Compound, Symmetry, Method, Result
NbFeB, #62, r2SCAN, mean Bader basin volume V_Bader of Nb 12.5 Å³; mean Bader basin volume V_Bader of Fe 10.8 Å³; mean Bader basin volume V_Bader of B 10.5 Å³
SrCuRuO5, #15, r2SCAN+U, mean Bader basin volume V_Bader of Sr 16.1 Å³; mean Bader basin volume V_Bader of Cu 11.1 Å³; mean Bader basin volume V_Bader of Ru 9.3 Å³; mean Bader basin volume V_Bader of O 12.8 Å³
Li2SrOs2O7, I4/mmm, r2SCAN, mean Bader basin volume V_Bader of Li 3.1 Å³; mean Bader basin volume V_Bader of Sr 15.2 Å³; mean Bader basin volume V_Bader of Os 10.6 Å³; mean Bader basin volume V_Bader of O 13.0 Å³
BiAl2SbO8, #65, r2SCAN, mean Bader basin volume V_Bader of Bi 12.0 Å³; mean Bader basin volume V_Bader of Al 3.4 Å³; mean Bader basin volume V_Bader of Sb 8.7 Å³; mean Bader basin volume V_Bader of O 12.6 Å³
niobium nitride (NbN), #109, r2SCAN, mean Bader basin volume V_Bader of Nb 11.6 Å³; mean Bader basin volume V_Bader of N 10.2 Å³
La6Ir3Cu, #11, r2SCAN, mean Bader basin volume V_Bader of La 26.6 Å³; mean Bader basin volume V_Bader of Ir 35.3 Å³; mean Bader basin volume V_Bader of Cu 31.8 Å³
YZnAl2, #63, r2SCAN, mean Bader basin volume V_Bader of Y 16.5 Å³; mean Bader basin volume V_Bader of Zn 22.1 Å³; mean Bader basin volume V_Bader of Al 19.0 Å³
Ba5Rh2Au2, #64, r2SCAN, mean Bader basin volume V_Bader of Ba 29.1 Å³; mean Bader basin volume V_Bader of Rh 33.6 Å³; mean Bader basin volume V_Bader of Au 41.5 Å³
Ti2NbMo2, #166, r2SCAN, mean Bader basin volume V_Bader of Ti 11.2 Å³; mean Bader basin volume V_Bader of Nb 17.5 Å³; mean Bader basin volume V_Bader of Mo 21.1 Å³
Ca3La3Au4, #38, r2SCAN, mean Bader basin volume V_Bader of Ca 19.4 Å³; mean Bader basin volume V_Bader of La 25.9 Å³; mean Bader basin volume V_Bader of Au 37.6 Å³
HfTi2InN, #123, r2SCAN, mean Bader basin volume V_Bader of Hf 15.4 Å³; mean Bader basin volume V_Bader of Ti 12.1 Å³; mean Bader basin volume V_Bader of In 26.9 Å³; mean Bader basin volume V_Bader of N 12.1 Å³
Ca4Ag2AuZn, R-3m, r2SCAN, mean Bader basin volume V_Bader of Ca 14.8 Å³; mean Bader basin volume V_Bader of Ag 33.7 Å³; mean Bader basin volume V_Bader of Au 36.7 Å³; mean Bader basin volume V_Bader of Zn 31.9 Å³
KAg2CrCl6, #146, r2SCAN+U+rVV10, mean Bader basin volume V_Bader of K 20.1 Å³; mean Bader basin volume V_Bader of Ag 20.3 Å³; mean Bader basin volume V_Bader of Cr 9.2 Å³; mean Bader basin volume V_Bader of Cl 28.4 Å³
NiCoFeO4, #74, r2SCAN+U, mean Bader basin volume V_Bader of Ni 8.1 Å³; mean Bader basin volume V_Bader of Co 7.2 Å³; mean Bader basin volume V_Bader of Fe 9.6 Å³; mean Bader basin volume V_Bader of O 11.0 Å³
LaAu4, I4/mmm, r2SCAN, mean Bader basin volume V_Bader of La 20.5 Å³; mean Bader basin volume V_Bader of Au 22.1 Å³
Ni9IrGe2, #123, r2SCAN, mean Bader basin volume V_Bader of Ni 10.4 Å³; mean Bader basin volume V_Bader of Ir 15.9 Å³; mean Bader basin volume V_Bader of Ge 12.6 Å³